DFT results

Task: estimate the r²SCAN result for scheelite-type CaF4Zn.
Answer: volume of the unit cell 304.9 Å³ and number of atoms in the cell 24

Q: What does LDA give for cadmium thiogallate [Fd-3m]?
A: The unit cell volume (56 atoms) is 1094 Å³.

Q: What does PBEsol give for GeSiTi2 [Pm]?
A: The unit cell volume is 60.19 Å³, the number of formula units Z is 1 and the volume per atom is 15.05 Å³.

Q: What does SevenNet-l3i5 (machine-learned potential) give for Au2CoPdSn4 [C2/m]?
A: The unit-cell volume is 337.5 Å³ and the number of atoms in the cell is 16.

Q: What does vdW-DF-cx give for Pb2PtSeS2 [C2/c]?
A: The volume of the unit cell is 559.5 Å³ and the number of atoms in the cell is 24.

Task: estimate the r²SCAN+rVV10 result for LiCl3·2H2O [P1].
Answer: volume of the unit cell (Z = 1) 150.6 Å³ and volume per atom 15.06 Å³

Task: estimate the PBEsol result for PPtY [F-43m].
Answer: unit cell volume 241.2 Å³ and number of atoms in the cell 12

Q: What does MACE-MPA-0 (machine-learned potential) give for Al2BiLaO6 [Imm2]?
A: The volume of the conventional unit cell is 228.1 Å³ and the number of atoms in the cell is 20.

Q: What does SevenNet-l3i5 (machine-learned potential) give for L12 CrPt3?
A: The unit-cell volume is 60.27 Å³ and the number of formula units Z is 1.

Task: estimate the HSE06 result for Be4LiP3 [Cmcm].
Answer: cell volume V 421.8 Å³ and number of atoms in the cell 32

Q: What does MACE-MPA-0+D3(BJ) (machine-learned potential) give for Y2AsPO6 [R3m]?
A: The unit cell volume (hexagonal axes) is 518.6 Å³ and the number of atoms in the cell is 30.

Q: What does PBEsol give for Ge3Pb4Sn [P3m1]?
A: The volume of the unit cell is 264.1 Å³ and the number of atoms in the cell is 8.

Q: What does r²SCAN give for Na3Mn(CO3)As [P21]?
A: The cell volume V (18 atoms) is 277.9 Å³.

Task: estimate the rev-vdW-DF2 result for cubic BaZrO3 [Pm-3m].
Answer: volume of the unit cell (5 atoms) 74.35 Å³

Q: What does rigid-ion Morse (force field) give for delafossite copper aluminum oxide [R-3m]?
A: The volume of the conventional unit cell (hexagonal axes, 12 atoms) is 118.1 Å³.

Q: What does r²SCAN give for Al20CeCr2 [Fd-3m]?
A: The unit-cell volume is 2972 Å³ and the number of formula units Z is 8.